Sc₃NiRh₂Ga₃ (space group P6̄2m, hexagonal) by DFT-r2SCAN → formation energy relative to the convex hull 22 meV/atom, cohesive energy (E_coh) 4.85 eV per atom, DOS at the Fermi level 0.53 per eV per atom, band-structure Sommerfeld coefficient γ_band 11.25 mJ/(mol K²), mass per unit volume 6.94 g/cm^3
Hf₅AuZn₄ (space group P4/mmm, tetragonal) by DFT-r2SCAN → formation energy relative to the convex hull 60 meV/atom, cohesive energy (E_coh) 4.37 eV per atom, DOS at the Fermi level 0.48 per eV per atom, band-structure Sommerfeld coefficient γ_band 11.3 mJ/(mol K²), mass per unit volume 12.48 g/cm^3, formation energy with SOC -0.270 eV per atom